- monoclinic AlNbIrTe5 in P2_1/m: r2SCAN+rVV10 unit cell volume 2264 Å³, number of formula units Z 10
- triclinic Hg3As2Cl2 in P-1: HSE06+D3 conventional cell volume (Z = 1) 207.3 Å³, volume per atom 29.62 Å³
- tetragonal Zn4O3S in I-42m: r2SCAN conventional cell volume (16 atoms) 214.5 Å³
- hexagonal Ni3Pd3SiAs2 in P-62m: r2SCAN conventional cell volume (Z = 1) 120.4 Å³
- orthorhombic Sr2Ca3In2N3 in Cmmm: r2SCAN+rVV10 unit cell volume (Z = 2) 445.2 Å³, volume per atom 22.26 Å³
- rhombohedral YbTlSSe in R3m: PBEsol conventional cell volume (hexagonal axes) 304.1 Å³, number of formula units Z 3
- hexagonal Lu6PtBi2 in P-62m: r2SCAN cell volume 236.7 Å³, number of atoms in the cell 9
- schiavinatoite (NbBO4): r2SCAN+rVV10 cell volume (24 atoms) 211.7 Å³, volume per atom 8.820 Å³
- W2TiVO8 in Cmmm: PBEsol (remark: not the ground state; doubtful) conventional cell volume 253.8 Å³, number of formula units Z 2, volume per atom 10.57 Å³
- tetragonal RbCd4As3 in P4/mmm: r2SCAN+rVV10 unit cell volume 211.6 Å³, number of formula units Z 1
- orthorhombic CaNiSi in Pnma: r2SCAN cell volume V (12 atoms) 203.3 Å³, volume per atom 16.94 Å³
- orthorhombic Sr2Pd4Sn3 in Cmce: r2SCAN unit cell volume (36 atoms) 789.8 Å³